P-type carriers in monoclinic Cu₂CdSiTeS₃ [Cm, No. 8] was studied in r2SCAN + spin-orbit coupling (remark: The undoped crystal's own electrons and holes change the coefficient by 10 μV/K or more up to 10¹⁸ per cm³ at 900 K, and the second set's often at heavier doping and lower temperature too. Those values hang on the gap, and on giving electrons and holes the same relaxation time. r2SCAN usually makes a gap too narrow. HSE06 gives these bands a gap of 1.70 eV), where its peak thermoelectric power factor per relaxation time at 300 K equals 17 ×10¹⁰ W/(m K² s), its peak thermoelectric power factor per relaxation time at 600 K equals 40 ×10¹⁰ W/(m K² s) and its peak thermoelectric power factor per relaxation time at 900 K equals 58 ×10¹⁰ W/(m K² s).
Within r2SCAN + spin-orbit coupling, monoclinic Li₂TaO₃ [C2/m, No. 12] (remark: The undoped crystal's own electrons and holes change the coefficient by 10 μV/K or more up to 10¹⁸ per cm³ at 600 K and up to 10¹⁹ at 900 K, and the second set's often at heavier doping and lower temperature too. Those values hang on the gap, and on giving electrons and holes the same relaxation time. r2SCAN usually makes a gap too narrow. HSE06 gives these bands a gap of 1.46 eV) is found to have an undoped conductivity σ divided by scattering time τ at 600 K of 0.013 ×10¹⁸ per Ω m s and an undoped conductivity σ divided by scattering time τ at 900 K of 0.20 ×10¹⁸ per Ω m s.
Within HSE06+D3, orthorhombic CO₂ (carbon dioxide) [Pbcn, No. 60] (at 2 GPa) (remark: doubtful) is found to have a hole eff. mass (directional harmonic avg.) of 2.569 m_0.
rock salt lead(II) selenide (structure relaxed with r2SCAN+rVV10) was studied in HSE06, where its computed energy gap equals 0.72 eV. Measurements on it find a band gap of 0.27 eV (cubic, 300 K).
Within r2SCAN, tetragonal MnGa₂Se₄ (manganese selenogallate) [I4̄2m, No. 121] is found to have a vibrational free energy at 50 K of 28 meV atom⁻¹, a vibrational free energy at 100 K of 24 meV atom⁻¹, a vibrational free energy at 200 K of 2 meV atom⁻¹, a vibrational free energy at 298 K of -30 meV atom⁻¹, a vibrational free energy at 600 K of -172 meV atom⁻¹ and a vibrational free energy at 1000 K of -420 meV atom⁻¹.
Within r2SCAN+rVV10 with HSE06 band edges, an interstitial H atom in trigonal InGeS₃ [P3̄1m, No. 162] (at the chemical potential limit most favorable to the defect) is found to have a ΔE_f(q = +1) with the Fermi energy at the VBM of -0.05 eV and a ΔE_f(q = -1) with the Fermi energy at the VBM of 2.84 eV.
RuTe2 [Pa-3] was studied in GW (G₀W₀@HSE06), where its renormalisation factor Z at the valence-band maximum equals 0.76 and its QP renormalization factor Z_CBM equals 0.81.
Within r2SCAN, TiFeCo2 [P4/mmm] is found to have an atomic volume of 12.4 Å^3/atom.